Computed values

PdPtV in Fddd, No. 70 | r2SCAN+SOC (remark: doubtful: it includes the strain energy of another functional's geometry) | ΔE vs. Pmmm order: -11.29 meV per atom